Task: estimate the r2SCAN meta-GGA result for BiInO3 (Pna21).
Answer: net spin moment 0.00 μB per atom

Task: estimate the r2SCAN+U result for Zn4MnO5 (P3m1).
Answer: net spin moment 0.00 μB per atom

Task: estimate the optB86b-vdW result for CaPb2 (P-3m1).
Answer: net spin moment 0.00 μB per atom

Q: What does r2SCAN meta-GGA give for Ca2BeZn3P4 (P21/m)?
A: The net spin moment is 0.00 μB per atom.